First-principles data

According to r2SCAN+U, orthorhombic BaPr3Ni2O8 [Amm2] has a conventional cell volume (Z = 2) of 374.6 Å³.